DFT results

HfNiZn11 [C2/m] / r2SCAN meta-GGA (remark: metallic, and in good metals electrons carry most of the heat) / ratio of bulk to shear moduli (K/G): 1.86 / compressional wave velocity: 4.78 km/s / transverse acoustic velocity: 2.67 km/s / vm: 2.97 km/s / Debye temperature: 367 K / minimum lattice thermal conductivity: 0.96 W/m·K
huntite (CaMg3(CO3)4) / r2SCAN meta-GGA / ratio of bulk to shear moduli (K/G): 2.33 / compressional wave velocity: 7.73 km/s / transverse acoustic velocity: 4.04 km/s / vm: 4.52 km/s / Debye temperature: 622 K / minimum lattice thermal conductivity: 1.9 W/m·K
VCo5 [Cmmm] / r2SCAN meta-GGA (remark: metallic, and in good metals electrons carry most of the heat) / ratio of bulk to shear moduli (K/G): 1.77 / compressional wave velocity: 6.14 km/s / transverse acoustic velocity: 3.48 km/s / vm: 3.87 km/s / Debye temperature: 518 K / minimum lattice thermal conductivity: 1.5 W/m·K
Bi2CuO4 [I4/mmm] / r2SCAN meta-GGA / ratio of bulk to shear moduli (K/G): 2.64 / compressional wave velocity: 4.84 km/s / transverse acoustic velocity: 2.43 km/s / vm: 2.73 km/s / Debye temperature: 339 K / minimum lattice thermal conductivity: 0.94 W/m·K